* CaHf(BO3)2 in R-3, electrons: r²SCAN+SOC peak τ-scaled power factor σS²/τ at 300 K 15 ×10¹⁰ W/(m K² s), peak τ-scaled power factor σS²/τ at 600 K 27 ×10¹⁰ W/(m K² s), peak τ-scaled power factor σS²/τ at 900 K 29 ×10¹⁰ W/(m K² s)
* Mg2TaN3 in C2/c, electrons: r²SCAN+SOC peak τ-scaled power factor σS²/τ at 300 K 7.9 ×10¹⁰ W/(m K² s), peak τ-scaled power factor σS²/τ at 600 K 22 ×10¹⁰ W/(m K² s), peak τ-scaled power factor σS²/τ at 900 K 37 ×10¹⁰ W/(m K² s)
* Li7Sn2 in #65, n-type conduction: HSE06+SOC peak τ-scaled power factor σS²/τ at 300 K 0.78 ×10¹⁰ W/(m K² s), peak τ-scaled power factor σS²/τ at 600 K 1.7 ×10¹⁰ W/(m K² s), peak τ-scaled power factor σS²/τ at 900 K 1.9 ×10¹⁰ W/(m K² s)
* BaAu2S2 in I41/amd, electrons: HSE06+SOC peak τ-scaled power factor σS²/τ at 300 K 6.7 ×10¹⁰ W/(m K² s), peak τ-scaled power factor σS²/τ at 600 K 22 ×10¹⁰ W/(m K² s), peak τ-scaled power factor σS²/τ at 900 K 42 ×10¹⁰ W/(m K² s)